First-principles data

## α-cupric molybdate, temperature: 200
HSE results
remark: without scattering by spins
largest eigenvalue of the κ<sub>l</sub> tensor at 200 K (HSE06 + BTE): 2.25 W m-1 K-1
direction-averaged LTC in the isotopically pure limit at 200 K (phonon BTE at the HSE06 level): 1.51 W m-1 K-1
κ<sub>L</sub> along a at 200 K (HSE06, BTE): 2.24 W m-1 K-1
κ<sub>ph</sub>,b (200 K, HSE06 BTE): 1.31 W m-1 K-1
lattice part of the thermal conductivity parallel to c at 200 K (Boltzmann transport theory, HSE06 hybrid DFT): 1.17 W m-1 K-1